When Ba5CaGa2O2 in I4/mmm, No. 139 is calculated with DFT-r2SCAN, the cell volume V (20 atoms) is 606.0 Å³.